{"formula": "GaAlN2", "sg": "Pmmn", "case": "+3% shear strain between [010] and [001]", "xc": "DD-RSH-CAM", "calculated lowest direct bandgap [eV]": 4.145}
{"formula": "hexagonal Cd3STe2", "sg": "P63mc, no. 186", "xc": "PBE0-1/3", "calculated lowest direct bandgap [eV]": 2.185}
{"formula": "tetragonal KN3", "case": "uniaxial [100] strain of -1%", "xc": "r2SCAN meta-GGA", "calculated lowest direct bandgap [eV]": 4.665}
{"formula": "triclinic C14H14Cl2N2OZn", "sg": "P-1, no. 2", "case": "pressure: 1 GPa", "xc": "rVV10", "remark": "doubtful: the cell isn't fully relaxed", "calculated lowest direct bandgap [eV]": 1.764}
{"formula": "rhombohedral Bi3AsSe6", "sg": "R3m, no. 160", "case": "+2% biaxial strain parallel to (0001)", "xc": "HISS", "calculated lowest direct bandgap [eV]": 0.555}
{"formula": "MgCdHg2S4", "sg": "Cm", "xc": "MGGAC", "calculated lowest direct bandgap [eV]": 1.476}
{"formula": "Pb3Zn3S2Se4", "sg": "P3m1", "xc": "DFT (PBEsol)", "calculated lowest direct bandgap [eV]": 0.911}
{"formula": "monoclinic N2S3O2", "sg": "C2/c, no. 15", "case": "pressure: 4 GPa", "xc": "HSE06+D3(BJ)", "calculated lowest direct bandgap [eV]": 2.085}